Migration of the hydrogen interstitial in monoclinic ZrO2 (-1 charge state) was studied in r²SCAN, where its migration barrier in the (1 0 0) plane equals 1.49 eV and its three-dimensional diffusion barrier (upper limit) equals 2.06 eV.
Within HSE06, migration of the chromium interstitial in wurtzite BeO (+3 charge state, unpaired electrons: 3) is found to have a migration barrier in the (0 0 1) plane of 2.01 eV.
Migration of the tin interstitial in zinc-blende BAs (neutral) was studied in r²SCAN, where its Em (3D) equals 2.75 eV.
Within r²SCAN, migration of the potassium interstitial in θ-Al2O3 (+1 charge state) (remark: this method missed its lab check) is found to have a [0 1 0] migration barrier of 0.74 eV.
Within r²SCAN, carbon-vacancy-assisted migration of carbon-site boron in diamond-cubic C (-1 charge state, unpaired electrons: 2) is found to have an Em (3D) of 4.28 eV and a max. ETS over solute jumps of 1.69 eV.
Migration of the selenium interstitial in tetragonal ZnCdSe2 [P-4m2, tetragonal] (path: the easiest) was studied in r²SCAN+rVV10 on a learned potential's paths, where its migration energy ΔEm equals 0.40 eV.
Lead vacancy migration in beta-PbO [Pbcm, orthorhombic] (ion charge: 2, path: the easiest) was studied in HSE06 on a learned potential's paths, where its migration energy ΔEm equals 0.46 eV.
Within r²SCAN, Ag migration by the vacancy mechanism in Rh [Fm-3m] (fcc, on Rh's site, paired with a vacancy of Rh) is found to have an Em (3D) of 1.88 eV, a max. ETS over solute jumps of 1.05 eV, a Q (diffusion) of 3.51 eV, a single-vacancy formation energy of 1.81 eV and a binding energy between a solute atom and a vacancy (positive if favourable) of 0.18 eV.